Calculated properties

Sr<sub>3</sub>S<sub>2</sub>Te [P-3m1] by PET-OMAD-S+D3(BJ) (machine-learned potential) => cell volume V (Z = 1) 169.5 Å³
BaNb<sub>2</sub>O<sub>3</sub>(PO<sub>4</sub>)<sub>2</sub> [R-3m] by r²SCAN => cell volume V (hexagonal axes, 48 atoms) 706.6 Å³
face-centered cubic Au by PBEsol => cell volume V 67.89 Å³, number of atoms in the cell 4, volume per atom 16.97 Å³
Ti<sub>3</sub>NiN [Cmcm] by r²SCAN => cell volume V 253.4 Å³, number of atoms in the cell 20
AlB<sub>4</sub>N<sub>3</sub>P<sub>2</sub> [R3m] by PET-MAD-S 1.6 (machine-learned potential) => cell volume V (hexagonal axes) 272.9 Å³, number of formula units Z 3
Ba6IrPd2 [Pnnm] by r²SCAN => cell volume V 795.2 Å³, number of formula units Z 2
BaSrMn<sub>2</sub>O<sub>6</sub> [Fm-3m] by r2SCAN+U => cell volume V 458.4 Å³, number of formula units Z 4
Sn4Ge [I4/m] by WC => cell volume V 253.8 Å³, number of formula units Z 2
B2 NiAl by LDA => cell volume V 22.71 Å³, number of atoms in the cell 2, volume per atom 11.36 Å³
CuSiSbS [R3m] by PBEsol => cell volume V (hexagonal axes) 256.5 Å³, number of atoms in the cell 12
half-Heusler YNiSb by optB86b-vdW => cell volume V (Z = 4) 251.5 Å³
BeC2N4H2 [Cc] by PBE => cell volume V 506.2 Å³, number of atoms in the cell 36, volume per atom 14.06 Å³
CdMg<sub>2</sub>Bi<sub>2</sub> [P-3m1] by r²SCAN => cell volume V 143.6 Å³, number of formula units Z 1
zinc-blende CdSe [F-43m] by PBE => cell volume V 236.5 Å³, number of atoms in the cell 8, volume per atom 29.56 Å³
CdHgSeTe [P3m1] by r²SCAN => cell volume V (8 atoms) 258.3 Å³
stannite-type Cu<sub>2</sub>CdSnTe<sub>4</sub> by r2SCAN+rVV10 => cell volume V 476.3 Å³, number of atoms in the cell 16